## K2PdSe2 (Immm)
r²SCAN+rVV10 results
effective mass of electrons along the crystallographic a axis: 0.35 m0
m_e*[010]: 0.44 m0
electron effective mass along the c axis: 19 m0

## Sr3InCrO6 (R-3c)
r²SCAN+U results
in-plane (ab) electron effective mass: 0.52 m0
electron effective mass along the c axis: 0.35 m0

## Na4SeO5 (I4)
DFT-r2SCAN results
in-plane (ab) electron effective mass: 0.55 m0
electron effective mass along the c axis: 0.71 m0

## Sr4Ru2O9 (P321)
DFT-r2SCAN results
in-plane (ab) electron effective mass: 20 m0
electron effective mass along the c axis: 30 m0